Computed values

- WMoTeS3 (P3m1): r2SCAN+rVV10 density of states at the Fermi level 0.057 per eV per atom
- B3 Zr1 (P-6m2): r2SCAN V/N 9.6 Å³ per atom
- Al3 La1 Si4 (P-4m2): r2SCAN hyperbolic bandwidth 0.00 eV, chroma 3, color coordinate L* 86, redness (a*) 3, CIE b* 0.0, lowest plasma energy ħω_p over all polarisations 3.73 eV
- Ga2 La6 Ni1 (P-62m): r2SCAN hyperbolic spectral bandwidth Δ(ħω) 0.00 eV, average interband dielectric loss factor ε″ over the 800–2500 nm band 62
- rock-salt lead sulfide, W_{Pb}, 1 of 16 replaced: r2SCAN unit cell dimension a 5.931 Å, average bond length at the dopant site (6 nearest neighbors) 2.576 Å, relative variation of the volume per atom -2.155 %
- Ga5 Zn2 (C2/c): r2SCAN reflectance at a wavelength of 450 nm 84 %, reflectance at a wavelength of 550 nm 82 %, reflectance at a wavelength of 633 nm 81 %, reflectance at a wavelength of 650 nm 82 %
- NiPS4 (C2/m): r2SCAN+rVV10 V/N 17.4 Å³ per atom
- W0.65V0.35S2 (R3m), random alloy: r2SCAN+rVV10 ΔH_f -0.95 eV atom⁻¹
- SnGe5Pb2 (Cmm2): PBEsol lowest q = 0 optical phonon frequency ν_opt (minus sign if imaginary) 24.01 cm^-1
- anatase titanium dioxide, Al_{Ti}–Nb_{Ti}: r2SCAN (remark: the host may rearrange around Al_Ti–Nb_Ti(+2)) charge-state transition level (+2/+1) referenced to the VBM -0.06 eV
- Ag1 Ge4 Pt3 Y2 (P-4m2): r2SCAN worst-axis resistivity scaling figure of merit ρ_0 × λ 19.3 ×10⁻¹⁶ Ω m²
- LaTaO4 (Cmc21), +3% uniaxial strain along [100]: PBEsol calculated band-gap energy 3.04 eV
- rutile germanium dioxide, interstitial Ar (Arᵢ) diffusion, q = 0: r2SCAN (remark: this method missed its lab check) barrier height for migration in the [0 0 1] direction 0.20 eV
- Mn1 Ta1 (I4₁/amd): r2SCAN maximum atomic magnetic moment μ_max 2.70 μ_B, saturation magnetization 0.00 T, abs((N_↑ − N_↓)/(N_↑ + N_↓)) at E_F 0.00 %, energy advantage of parallel spin alignment over the best alternative arrangement -59 meV per magnetic atom
- Ag2 Al4 Ba1 (Cmmm): r2SCAN bare intraband plasma frequency ħω_p 6.29 eV, lowest bare plasma energy over all polarisations 3.75 eV, lowest plasmon energy 11.44 eV, plasmonic figure of merit −ε′/ε″ at 633 nm 0.71, absorptance averaged over the solar spectrum in the opaque limit 28 %, daylight transmission at 10 nm thickness 21 %
- MnW2Se2S4 (Pc): r2SCAN+rVV10 distance to the convex hull 76 meV per atom, cohesive energy per atom 4.98 eV atom⁻¹, ρ_calc 6.96 g/cm^3, energy of formation including the spin-orbit interaction -0.747 eV atom⁻¹
- TiIr2 (C2/m), (11-1) surface: r2SCAN E_vac − E_F 4.24 eV
- Cd5SeTe4 (I-4m2): PBEsol electron band mass 0.05 m0
- Al1 Ga1 Zn2 (C2/m): PBEsol electronic density of states near the Fermi level (within about 0.2 eV) 0.312 states/eV per atom, mean Fermi velocity ⟨v_F⟩ 13.30 10⁵ m/s
- La3 Ru1 Sn2 (Pnma): r2SCAN average QTAIM atomic volume of La 26.3 Å³, average QTAIM atomic volume of Ru 25.7 Å³, average QTAIM atomic volume of Sn 38.4 Å³
- PdTeO3 (C2/m): r2SCAN+rVV10 electron band mass 1.10 m0
- TaNb2Ga (P4/mmm): r2SCAN elastic tensor component C11 284 GPa, elastic tensor component C12 151 GPa, elastic tensor component C13 120 GPa, elastic tensor component C33 297 GPa, elastic tensor component C44 77.1 GPa, elastic tensor component C66 108 GPa
- Ir2 Mg1 Sc3 (P4/mmm): r2SCAN intraband plasma frequency 4.02 eV, root mean square (RMS) electron velocity on the Fermi surface 5.85 ×10⁵ m/s, figure of merit ρ_0λ 19.0 ×10⁻¹⁶ Ω m², smallest principal plasma frequency 3.67 eV, max. plasma freq. 4.66 eV, figure of merit ρλ along the optimal transport axis 13.5 ×10⁻¹⁶ Ω m²
- Al2 Mg2 Zn15 (R-3m): r2SCAN Zn 3d contribution to N(E_F) in states per eV per Zn atom 0.008, Al 3p contribution to N(E_F) in states per eV per Al atom 0.30
- F6 Mg1 Ni1 (R-3): r2SCAN+U elastic tensor component C11 84.1 GPa, elastic tensor component C12 -1.0 GPa, elastic tensor component C13 39.8 GPa, elastic tensor component C33 121 GPa, elastic tensor component C44 60.8 GPa, elastic tensor component C14 -24.4 GPa
- Pb₃Al/HfO₂: r2SCAN with HSE06 band edges (remark: a learned potential made the glass; doubtful) Φ_Bp 4.12 eV
- Ca2GeSe3 (Immm), electrons: HSE06 + SOC Seebeck coefficient (1e+18 cm⁻³ doping, 600 K) -573 μV/K, Seebeck coefficient (1e+19 cm⁻³ doping, 600 K) -376 μV/K, Seebeck coefficient (1e+20 cm⁻³ doping, 600 K) -185 μV/K, Seebeck coefficient (1e+21 cm⁻³ doping, 600 K) -58 μV/K
- Fe2 Nb1 Ru1 (F-43m): r2SCAN net spin moment 1.26 μB/atom
- C1 N1 Zr2 (I4₁/amd), cell parameters taken from Ti₂CN: HSE06 electronic density of states near the Fermi level (within about 0.2 eV) 0.160 states/eV per atom
- Ga1 P1 V6 (Pm-3): r2SCAN wavelength of the reflectance dip 420 nm, reflectance at the local minimum of the reflection spectrum 57 %
- Al1 Ca6 Mg3(010) surface (P2₁/m): r2SCAN E_vac − E_F 3.20 eV
- potassium tetracyanomercurate (K₂Hg(CN)₄) (Fd-3m): revPBE+D3 unit cell dimension a 12.989 Å [measured: a = 12.79 Å (H1_1 (spinel type), diffraction)]